First-principles data

Compound & Symmetry & Functional & Result \\
\hline
La2Zn5Al & Cmcm & DFT (r2SCAN) & nearest-neighbour Zn–Zn distance 2.55 Å; shortest Zn–Al distance 2.56 Å; shortest La–Zn distance 3.14 Å \\
C8H5Cl2NO & P21/c & r2SCAN+rVV10 & shortest H–N distance 1.03 Å; shortest C–H distance 1.08 Å; shortest C–O distance 1.22 Å; nearest-neighbour C–C distance 1.38 Å; shortest C–Cl distance 1.78 Å \\
BaGa4O7 & P-31c & DFT (r2SCAN) & magnetization M 0.0 μ_B/atom \\
trigonal Sn$_4$AsTe$_7$ & No. 164 & r2SCAN+rVV10 & bulk modulus B$_0$ 35 GPa \\
In2Al4O9 & P-3c1 & DFT (r2SCAN) & shortest Al–O distance 1.88 Å; shortest In–O distance 2.08 Å \\
InSe3 & P1 & HSE06+D3(BJ) & computed energy band gap 1.4 eV \\
orthorhombic RhMg$_5$Y & No. 63 & DFT (r2SCAN) & ρλ figure of merit along the worst transport axis 28.4 ×10⁻¹⁶ Ω m² \\
tetragonal PdNb$_2$ & No. 129 & DFT (r2SCAN) & imaginary dielectric function ε$_2$ (interband only) at 3 eV 21; imaginary dielectric function ε$_2$ (interband only) at 5 eV 14 \\